Simulation summary

[DFT-LDA] Ag2BrI, free-standing 2D crystal, 2L, θ = 180°, I atop Ag: binding energy per unit area between the two layers = 0.171 J m-2
[r²SCAN+D4] Mg2Ga2S5, free-standing 2D crystal, 2L, θ = 0°, S aligned over a deeper S atom: binding energy per unit area between the two layers = 0.240 J m-2
[DFT-LDA] gallium selenide, free-standing 2D crystal, bilayer, 180° twist, Se above subsurface Se: binding energy per unit area between the two layers = 0.153 J m-2
[DFT-LDA] cadmium bromide, free-standing 2D crystal, bilayer, 180° twist, Br on top of Br: binding energy per unit area between the two layers = 0.057 J m-2